r2SCAN with HSE06 band edges predicts that vanadium replacing Ti in Ruddlesden–Popper Sr$_3$Ti$_2$O$_7$ (space group I4/mmm) (Δμ at the growth limit of lowest defect ΔH$_f$) has a formation energy E$_f$ of the defect with charge -1 for a Fermi level at the top of the valence band of 2.96 eV.
HSE predicts that FrEuMo$_2$O$_8$ (space group P-3m1) has a maximum magnitude of the atomic-sphere moment μ(Eu) of 5.88 μB.
r2SCAN+rVV10 gives LiBrF$_4$ (space group P4/nmm) a calculated bandgap energy of 3.4 eV.
r²SCAN gives Np2Se5 (space group P42/nmc) a magnetization of 0.49 T and a degree of spin polarisation at the Fermi energy of 84 %.